DFT results

crystal, space group, system, theory, remark, result
BiIr2O6, P-31m, -, r²SCAN, -, electron effective mass m* 7.50 mₑ
Sn2Sb2O5, P2/m, -, r²SCAN+rVV10, -, theoretical density 6.68 g/cm3; decomposition energy ΔE_d (compound minus competing phases) 55 meV/atom; cohesive energy 4.49 eV atom⁻¹; electronic DOS g(E_F) 0.09 per eV per atom
Ti4AuAsN2, P-6m2, -, r²SCAN, -, single-crystal elastic constant C11 287 GPa; single-crystal elastic constant C12 129 GPa; single-crystal elastic constant C13 132 GPa; single-crystal elastic constant C33 342 GPa; single-crystal elastic constant C44 88.5 GPa
Sr2Zn3O5, Immm, electrons, HSE06 with spin–orbit coupling, -, Seebeck coefficient α for a doping density of 1e+18/cm³ at 300 K -356 μV K⁻¹; Seebeck coefficient α for a doping density of 1e+19/cm³ at 300 K -170 μV K⁻¹; Seebeck coefficient α for a doping density of 1e+20/cm³ at 300 K -49 μV K⁻¹
Y(SeO3)F, P21/c, holes, HSE06 with spin–orbit coupling, -, Seebeck coefficient α for a doping density of 1e+18/cm³ at 600 K 776 μV K⁻¹; Seebeck coefficient α for a doping density of 1e+19/cm³ at 600 K 578 μV K⁻¹; Seebeck coefficient α for a doping density of 1e+20/cm³ at 600 K 380 μV K⁻¹; Seebeck coefficient α for a doping density of 1e+21/cm³ at 600 K 183 μV K⁻¹
Tl3PmDy2Se6, C2/m, -, r²SCAN+rVV10, -, shortest Dy–Se bond length 2.86 Å; shortest Pm–Se bond length 2.93 Å; shortest Tl–Se bond length 3.26 Å
CaNiPd3O8, R-3m, -, r²SCAN+U, -, modulus of rigidity 46.9 GPa; modulus of elasticity in tension 119 GPa; Poisson's ratio σ 0.27; theoretical density 5.20 g/cm3; modulus of hydrostatic compression 76.1 GPa; universal anisotropy factor A_U 1.7
CuMo2O6, P-1, -, r²SCAN, -, ΔE_f -1.79 eV atom⁻¹
Sc2ZrRh4Zn, R-3m, -, r²SCAN, -, wavelength of the dip in reflectivity 520 nm; reflectance at the dip minimum 37 %
fluorite-type AuGa2, -, -, r²SCAN, -, G (polycrystalline average) 19.0 GPa; orientation-averaged Young's modulus 53.1 GPa; ν (polycrystalline) 0.400; elastic modulus C11 105 GPa; elastic modulus C12 80.3 GPa; elastic modulus C13 80.3 GPa
Ta5Nb4Au2, P-1, -, r²SCAN, -, N_5d(E_F) of Ta in states/(eV·Ta atom) 0.86; N_4d(E_F) of Nb in states/(eV·Nb atom) 0.91; N_5d(E_F) of Au in states/(eV·Au atom) 0.20
4H-CdBr2, -, -, r²SCAN+rVV10 and r²SCAN, -, maximum e_33 over all directions 0.02 C m⁻²; maximum d_33 over all directions 1.3 pC/N; largest piezoelectric shear constant d 3.4 pC/N; hydrostatic piezoelectric strain coefficient (magnitude) 0.1 pC/N; effective g_33 along the optimum direction 20.9 mV m/N; maximum thickness-mode electromechanical coupling coefficient k_t² 0.0 %
Ti4Co, Ibam, -, MACE-MPA-0 (machine-learned potential), without LO-TO splitting, highest optical phonon frequency at Γ 275 1/cm
CaAgBiTe3, P21/m, -, r²SCAN+rVV10, -, hole effective mass along the b axis 0.27 mₑ; effective hole mass parallel to a 3.0 mₑ
ordered In0.75Ga0.25As0.25Sb0.75, R3m, "Cd substitutional on In (Cd_In) (next to 3 As and 1 Sb), substitution level 1/12", HSE06, -, theoretical electronic gap between occupied and empty levels 0.000 eV
ScPdAg, P63/mmc, -, WC, -, density of states within about 0.2 eV of the Fermi energy 0.665 states/eV per atom
Cu2S, Pn-3m, (110) surface, r²SCAN+rVV10, -, valence band maximum below the vacuum level 5.65 eV
LaAg8Zn4, I4/mmm, "La 3d core-level photoemission, reference: fcc lanthanum, in space group 225", r²SCAN, -, ΔBE (initial-state contribution) 0.34 eV
ScOCl, Pmmn, holes, HSE06 with spin–orbit coupling, -, peak thermoelectric power factor per relaxation time at 300 K 22 ×10¹⁰ W/(m K² s); peak thermoelectric power factor per relaxation time at 600 K 45 ×10¹⁰ W/(m K² s); peak thermoelectric power factor per relaxation time at 900 K 58 ×10¹⁰ W/(m K² s)
monoclinic HfO2, -, complex of a Sn substitutional on Hf and a Ti substitutional on Hf (Sn_Hf–Ti_Hf), r²SCAN, -, transition level ε(0/−) measured from the VBM 3.31 eV; transition level ε(−/3−) measured from the VBM 3.92 eV
Sr2Cu2TeO6Br2, P21/c, -, r²SCAN, -, single-crystal elastic constant C44 44.4 GPa; single-crystal elastic constant C55 16.4 GPa; single-crystal elastic constant C66 26.3 GPa; single-crystal elastic constant C15 -2.8 GPa; single-crystal elastic constant C25 0.2 GPa; single-crystal elastic constant C35 5.3 GPa
D019 MoRh3, P63/mmc, -, r²SCAN, -, width of the photon-energy range with indefinite permittivity 0.00 eV; CIELAB chroma C*_ab 3; L* value 86.2; a* (CIE 1976 L*a*b*) 1; b* -3; plasma energy (minimum over polarisation directions) 4.85 eV
GdY2Sc3O6(O2)3, P1, -, r²SCAN, the magnetic order is undecided, maximum local magnetic moment 6.86 μ_B; ferromagnetic stabilization energy relative to the lowest competing magnetic order -1 meV per magnetic atom
CuFe3O5, P-62m, -, "r²SCAN+U, by a search for non-collinear orders", -, net magnetic moment (non-collinear calculation) 0.00 μB per formula unit
chalcopyrite AgGaTe2(101)/orthorhombic RuP2(010), -, -, r²SCAN+rVV10 with HSE06 band edges, -, valence band offset E_v(AgGaTe2) − E_v(RuP2) 0.66 eV; conduction band offset E_c(AgGaTe2) − E_c(RuP2) 0.68 eV
HfZr2, Cmcm, -, r²SCAN, -, compression modulus 100 GPa
FePd, P4/nmm, -, r²SCAN, -, optical absorption per unit volume of a small spherical particle in water between 400 and 700 nm 16 μm²/μm³; optical absorption per unit volume of a small spherical particle in water between 700 and 1350 nm 4.7 μm²/μm³
Si3GeSn2, P3m1, -, r²SCAN, -, ΔE_f 0.13 eV atom⁻¹
U2H2IBr3, P3m1, -, r²SCAN+rVV10, -, theoretical direct band gap 1.15 eV
YNiGa2Al2, Cmcm, -, r²SCAN, "metallic, and in good metals electrons carry most of the heat", "B/G ratio 1.62; longitudinal speed of sound 5.62 km s⁻¹; sound velocity v_T (shear mode) 3.27 km s⁻¹; v_m 3.63 km s⁻¹; Debye temperature T_D 420 K; κ_L,min 1.0 W/(m·K)"
Ba5Hf4S13, I4/mmm, -, r²SCAN+rVV10, has imaginary modes, most imaginary phonon frequency -88 1/cm; highest lattice vibrational frequency 473 1/cm
a-Ga40O60, -, Ta substitutional on Ga (Ta_Ga), HSE06, this method failed its lab check; a learned potential made the glass; often metastable, standard deviation of the (+2/+1) trap level above E_V among sites 0.17 eV; standard deviation of the (+1/0) trap level above E_V among sites 0.25 eV; standard deviation of the (+2/0) trap level above E_V among sites 0.08 eV